Computed values

HSE06 gives CsMgInF6 (Imma, no. 74) a calculated minimum direct energy gap of 7.03 eV and a calculated E_g^SOC of 6.94 eV.
r2SCAN+rVV10 shifted to the HSE06 gap gives Na2SrMgBi2 (Pmc21) a refractive index along the a axis at 589 nm of 4.27, an index of refraction for b-polarized light (589 nm) of 4.07 and a real part of the refractive index for E ∥ c at 589 nm of 4.09.
HSE06 gives C12H11NO3S2 (P21, no. 4) a calculated minimum direct energy gap of 3.98 eV and a calculated E_g^SOC of 3.98 eV.
HSE06 gives CoP4O12 (P-1, no. 2) a largest sphere-integrated Co moment magnitude of 3.18 μ_B and a largest sphere-integrated O moment magnitude of 0.36 μ_B.